DFT results

With DFT (PBEsol), we obtain for B3 beryllium selenide (BeSe) (at 8 GPa) an average linear thermal expansion coefficient at room temperature of 4.251 10⁻⁶/K, a Grüneisen γ(300 K) of 0.699, an isobaric heat capacity Cp at room temperature of 37.54 J/(mol K) and a S_298.15 of 40.78 J/(mol K).
With a learned potential, quasi-harmonic to first order, at constant pressure, on a structure that the potential relaxed and DFT didn't, we obtain for BaAu4Sn12 intermetallic (Im-3) a heat capacity at constant pressure at 300 K by a learned potential of 420 J/(mol K).
With PET-OMAD-S (machine-learned potential), we obtain for InN (F-43m) an average linear thermal expansion coefficient at room temperature of 4.007 10⁻⁶/K, a Grüneisen γ(300 K) of 0.750, an isobaric heat capacity Cp at room temperature of 39.36 J/(mol K) and a S_298.15 of 46.22 J/(mol K). Experiment gives InN (P63mc) a standard entropy of 10.4 cal/(mol K) (298.15 K). Experiment gives InN (wurtzite, P63mc) a linear thermal expansion coefficient of 3.8 10⁻⁶/K (298 K) and a heat capacity of 41.8 J/(mol K) (300 K).
With PET-OMAD-S (machine-learned potential), we obtain for rock salt lead monoselenide (PbSe) (Fm-3m) an average linear thermal expansion coefficient at room temperature of 21.99 10⁻⁶/K, a Grüneisen γ(300 K) of 2.192, an isobaric heat capacity Cp at room temperature of 51.36 J/(mol K) and a S_298.15 of 105.34 J/(mol K). When it is measured, the linear thermal expansion coefficient is 19.4 10⁻⁶/K (298 K), the Grüneisen parameter is 1.65 (NaCl type), the heat capacity is 50.2 J/(mol K) (cubic, 298 K) and the standard entropy is 102.5 J/(mol K) (clausthalite, 298.15 K).
With PBEsol, harmonic, at constant volume, we obtain for lanthanum cobalt germanide (LaCoGe3) (I4mm) (element: La) a constant-volume heat capacity at 298 K (PBEsol, harmonic approximation) of 117.5 J/(mol K).
Calculations on SeO2 (Cmce) with a learned potential, harmonic, at constant volume, on a structure that the potential relaxed and DFT didn't yield a MLIP harmonic CV(298 K) of 55.5 J/(mol K). In the lab, SeO2 (P42/mbc) shows a heat capacity of 58.23 J/(mol K) (298.15 K, low-temperature calorimetry).
Calculations on yttrium iron bromide (YFeBr) (P-3m1) (double counting: following, kelvin: 600) with PBEsol+DMFT at 600 K yield a DMFT magnetic-ion character of the band-edge states (lesser of the two edge values, 0 if there is no gap or a broad band defines it) of 0.0 % and an electronic heat capacity coefficient by DMFT of 13.2 mJ/(mol K²).
With DFT (PBEsol), we obtain for indium gallium nitride (InGa2N3) (P3m1) a S_298.15 of 113.58 J/(mol K).
Calculations on zinc-blende ZnSe (F-43m) with DFT (PBEsol) yield an average linear thermal expansion coefficient at room temperature of 7.177 10⁻⁶/K, a Grüneisen γ(300 K) of 0.809, an isobaric heat capacity Cp at room temperature of 47.50 J/(mol K) and a S_298.15 of 72.20 J/(mol K). In experiments on it, the linear thermal expansion coefficient is 7.1 10⁻⁶/K (273 K), the Grüneisen parameter is 0 (zincblende, low-temperature limit, from thermal expansion), the heat capacity is 49 J/(mol K) (300 K) and the standard entropy is 16.8 cal/(mol K) (298 K).
Calculations on chalcopyrite MgSiAs2 (I-42d) with PBEsol, quasi-harmonic to first order, at constant pressure yield a constant-pressure heat capacity at room temperature calculated with PBEsol of 89.2 J/(mol K).
Calculations on BaHf(BO3)2 (R-3) with PBEsol, harmonic yield a ratio of upper to lower edge frequency of the lowest phonon band gap (PBEsol, 1 if no gap) of 1.07, a phonon zero-point energy (ZPE) with the PBEsol functional of 90.0 meV atom⁻¹, a vibrational entropy at 298 K (PBEsol) of 200 J/(mol K) and a constant-volume heat capacity at 298 K (PBEsol, harmonic approximation) of 166 J/(mol K).
With DFT (PBEsol), we obtain for tetragonal germanium(IV) oxide (GeO2) a min. optical phonon freq. at Γ (imag. as negative) of 150.7 cm^-1, an average linear thermal expansion coefficient at room temperature of 5.471 10⁻⁶/K, a linear thermal expansion coefficient perpendicular to the c axis at room temperature of 6.882 10⁻⁶/K, an αc at room temperature of 2.647 10⁻⁶/K, a Grüneisen γ(300 K) of 1.196 and an isobaric heat capacity Cp at room temperature of 52.35 J/(mol K). Experiment gives it a linear thermal expansion coefficient of 4.51 10⁻⁶/K (tetragonal, 300 K, directional average), a linear thermal expansion coefficient of 7.01 10⁻⁶/K (tetragonal, in the basal plane, 300 K), a linear thermal expansion coefficient of 1.61 10⁻⁶/K (tetragonal, along c, 300 K), a Grüneisen parameter of 1.166 (rutile, 293 K, thermal, from Hill average bulk modulus, ultrasonic pulse) and a heat capacity of 50.166 J/(mol K) (crII, 298.15 K).